Calculated properties

With HSE06 hybrid DFT, we obtain for AgCl8Li2Ru (P2/m) a calculated least direct gap of 1.33 eV.
With HSE06 hybrid DFT, we obtain for F6NiRe (R-3) a calculated least direct gap of 4.35 eV.
Calculations on Cd2ZnPSCl (Cc) with HSE06 hybrid DFT yield a calculated least direct gap of 2.09 eV.
Calculations on NaSmP2S6 (P21/c) with r2SCANh (remark: 4f levels left out) yield a calculated least direct gap of 3.89 eV.
Calculations on BrCl3H2U2 (P3m1) with HSE06 hybrid DFT yield a calculated least direct gap of 2.37 eV.
With HSE06 hybrid DFT, we obtain for shannonite (dilead oxide carbonate) a calculated least direct gap of 4.57 eV, a calculated band gap with spin-orbit coupling of 4.21 eV and a calculated least direct gap with spin-orbit coupling of 4.27 eV.
With HSE06 hybrid DFT, we obtain for N2OZr2 (P1) a calculated least direct gap of 2.92 eV and a calculated band gap with spin-orbit coupling of 2.76 eV.
Calculations on Cu2O4Pd (P-1) with HSE06 hybrid DFT yield a calculated least direct gap of 1.56 eV.
With HSE06 hybrid DFT, we obtain for CrH6K2Li (P-3m1) a calculated least direct gap of 4.76 eV.
With HSE06 hybrid DFT, we obtain for Ca2IrO6Y (P21/c) a calculated least direct gap of 1.37 eV.
Calculations on CaSnSr (P4/nmm) with HSE06 hybrid DFT yield a calculated least direct gap of 0.98 eV, a calculated band gap with spin-orbit coupling of 0.49 eV and a calculated least direct gap with spin-orbit coupling of 0.86 eV.
With HSE06 hybrid DFT, we obtain for Cl9Cs3Mg2Sr (P-3m1) a calculated least direct gap of 6.47 eV and a calculated band gap with spin-orbit coupling of 6.35 eV.
With HSE06 hybrid DFT, we obtain for CuF4K (P21/c) a calculated least direct gap of 3.62 eV and a calculated band gap with spin-orbit coupling of 3.56 eV.
Calculations on As4Os (P21/c) with HSE06 hybrid DFT yield a calculated least direct gap of 0.87 eV.
With HSE06 hybrid DFT, we obtain for Cr2O11Ti4 (P-1) a calculated least direct gap of 2.88 eV.
With GW (G0W0 from r2SCAN), we obtain for AlInSb2 (R3m) a calculated least direct gap of 1.29 eV, a quasiparticle weight at valence top of 0.77, a quasiparticle weight at conduction bottom of 0.78, a calculated band gap with spin-orbit coupling of 1.06 eV and a calculated least direct gap with spin-orbit coupling of 1.06 eV.